Simulation summary

Ca2LaIr2 (Immm) by r²SCAN -> energy above hull 59 meV/atom, cohesive energy 4.95 eV/atom, states at Fermi level 0.48 per eV per atom, unenhanced Sommerfeld coefficient 5.60 mJ/(mol K²), density 8.24 g/cm³, formation energy with spin-orbit coupling -0.459 eV/atom